amorphous Ge–Sb–Se (38 at.% Ge, 11 at.% Sb and 51 at.% Se) was studied in r2SCAN with HSE06's shift (remark: a learned potential made the glass; this method failed a lab check: Tauc gap, between like materials), where its theoretical Tauc gap equals 1.047 eV.

Ta vacancy in M'-LuTaO4 in P2/c (in the growth that favours it most) was studied in r2SCAN with HSE06 band edges (remark: further charges may be stable), where its formation energy with Fermi level at valence band top (charge +3) equals 3.25 eV, its formation energy with Fermi level at valence band top (charge 0) equals 6.08 eV, its formation energy with Fermi level at valence band top (charge -1) equals 8.23 eV, its formation energy with Fermi level at valence band top (charge -2) equals 11.13 eV, its formation energy with Fermi level at valence band top (charge -3) equals 13.99 eV and its formation energy with Fermi level at valence band top (charge -4) equals 16.52 eV.

Ru₃Sc₃Ge₂As in P6̄2m, No. 189 was studied in r²SCAN, where its states at the Fermi level equals 0.42 per eV per atom.

C₁₈H₁₅Cl₃N₂Zn in P1̄, No. 2 was studied in r2SCAN+rVV10, where its distance to the next valence band equals 0.16 eV.

ZnNiBa₆ in P3̄1c, No. 163 was studied in r²SCAN, where its nearest neighbours (Ba–Ni) equals 3.11 Å and its nearest neighbours (Ba–Zn) equals 3.38 Å.

Within r²SCAN, NdPt2 in Fd-3m is found to have an elastic constant (C11) of 247 GPa, an elastic constant (C12) of 128 GPa and an elastic constant (C44) of 87.3 GPa.

Within r²SCAN, Ni₇SiAs₂P₂ in I4/mmm, No. 139 is found to have a field gradient Vzz (Si) of 0.39 ×10²¹ V/m², a field gradient's asymmetry (Si) of 0.00, a field gradient Vzz (As) of -2.72 ×10²¹ V/m², a field gradient's asymmetry (As) of 0.00, a quadrupole coupling size (As) of 20.4 MHz and a highest NQR line (As) of 10.2 MHz.

In2Se3-tet on GaSe was studied in r2SCAN+rVV10 with HSE06 band edges, where its electron barrier from the lower sheet into the upper equals -0.622 eV.

Within r²SCAN, ZrFe6P4 in P-6m2 is found to have a volume of 11.9 Å³ per atom.

C8H9N3 in P21/c was studied in r2SCAN+rVV10, where its mean electron mass equals 3.90 electron masses.

Within r2SCAN+rVV10, In(101) on Ta3N5(110) (pseudobrookite structure) is found to have a spacing of 2.25 Å.

Cu₂AuAg₅ in I4/mmm, No. 139 was studied in GGA-PBEsol (remark: doubtful), where its resistivity from phonons at 300 K (in the basal plane) equals 2.882 μΩ cm and its electron-phonon coupling constant λ equals 0.161.

Within r²SCAN, a vacancy–Si defect pair (Vac(O)–Si(Hf)) in hafnium oxide in Pca2₁, No. 29 is found to have a binding energy (positive if they attract) (Si_Hf(-2) + v_O(-2) → Si_Hf–v_O(-4)) of 1.41 eV.

A N substitutional on O (N(O)) in NiCa₄O₆ in R3̄c, No. 167 (chemical potentials set by the host's decomposition products) was studied in r2SCAN with HSE06 band edges, where its formation energy with Fermi level in mid gap equals 4.98 eV.

A F substitutional on O (F(O)) in wakefieldite (yttrium orthovanadate) was studied in r2SCAN with HSE06 band edges (remark: further charges may be stable), where its unpaired electrons (charge +1) equals 0.00 and its unpaired electrons (charge 0) equals 1.

Within r2SCAN with spin–orbit coupling, TiNa₈As₄ in Fd3̄m, No. 227 is found to have a valence split off energy of 0.12 eV, a valence spin splitting of 0.00 meV, a valence spin splitting coefficient α of 0.00 eV Å, a conduction spin splitting of 0.00 meV and a conduction spin splitting coefficient α of 0.00 eV Å.

V₅FePbO₁₁ in Cmc2₁, No. 36 was studied in r2SCAN+U, where its volume equals 10.8 Å³ per atom.

Li2W2O7 in P-1 was studied in r²SCAN, where its mean on site force constant (Li) equals 59 N/m, its mean on site force constant (W) equals 848 N/m and its mean on site force constant (O) equals 282 N/m.

Within r²SCAN, Cu₂SrGeS₄ in C2, No. 5 (300 K) is found to have a frequency below which heat is carried (50%) of 35 cm-1 and a frequency below which heat is carried (90%) of 112 cm-1.

Within r²SCAN, MgSn(BO3)2 in R-3 is found to have a bulk modulus of 154 GPa.

SnZn₅Sc₆ in Cmmm, No. 65 was studied in r²SCAN (remark: metallic, and in good metals electrons carry most of the heat), where its bulk over shear modulus equals 1.87, its longitudinal sound speed equals 5.17 km/s, its transverse sound speed equals 2.89 km/s, its mean sound speed equals 3.22 km/s, its Debye temperature equals 358 K and its minimum lattice thermal conductivity equals 0.85 W/(m K).

Within GGA-PBEsol, Zn₄CdS₅ (100) in Imm2, No. 44 (7.7 Å thick film) is found to have a surface energy of 0.49 J/m².

ZrIr3Al2 in P4/mmm was studied in r²SCAN, where its unscreened plasma energy of free electrons equals 5.94 eV, its least unscreened plasma energy over polarisations equals 5.88 eV, its lowest plasmon equals 22.79 eV, its sunlight absorbed by an opaque piece equals 46 %, its daylight through a 10 nm film equals 24 % and its width of hyperbolic range equals 0.00 eV.

Within r2SCAN+rVV10, NpBi₂Tl₂S₆ in C2/m, No. 12 is found to have an energy above hull of 17 meV/atom, a cohesive energy of 3.87 eV/atom, a density of 6.63 g/cm³ and a formation energy with spin-orbit coupling of -0.757 eV/atom.

Within r²SCAN, Al₂SbAs in P4̄m2, No. 115 (1:1 superlattice) (remark: doubtful) is found to have a mean lattice thermal conductivity at 300 K of 55.05 W/(m K) and a mean lattice thermal conductivity at 300 K with a single isotope of each element of 56.59 W/(m K).

Within r²SCAN, PtMn₂Cr in P4/mmm, No. 123 is found to have a field gradient Vzz (Cr) of 0.64 ×10²¹ V/m², a field gradient's asymmetry (Cr) of 0.00, a quadrupole coupling size (Cr) of 2.31 MHz, a highest NQR line (Cr) of 1.15 MHz and a field gradient Vzz (Mn) of 2.38 ×10²¹ V/m².

cupric oxide in P4₂/mmc, No. 131 (-2.4% uniaxial deformation along [100]) was studied in WC, where its lowest optical phonon at the zone centre (negative if imaginary) equals 164.9 cm⁻¹.

Within WC, SO2 in P1 is found to have a theoretical band gap of 2.93 eV.

amorphous tin indium gallium oxide (In/(Sn+In+Ga) = 0.36, Ga/(Sn+In+Ga) = 0.26) was studied in r2SCAN+rVV10 (remark: a learned potential made the glass), where its Cahill-Pohl minimum thermal conductivity at 300 K equals 0.94 W/(m K), its Cahill-Pohl minimum thermal conductivity at high temperature equals 1.1 W/(m K), its longitudinal speed of sound equals 5.11 km/s and its transverse speed of sound equals 2.61 km/s.

Within HSE06, GeSi₃ in I4̄2d, No. 122 (+3% uniaxial deformation along [100]) is found to have a lowest optical phonon at the zone centre (negative if imaginary) of 123.7 cm⁻¹.

PrTb3 in P63/mmc was studied in r²SCAN, where its density equals 7.54 g/cm³ and its states at Fermi level equals 1.20 per eV per atom.

La₃GeTe₂ in Immm, No. 71 was studied in r2SCAN+rVV10, where its resistivity times mean free path along worst axis equals 33.3 ×10⁻¹⁶ Ω m².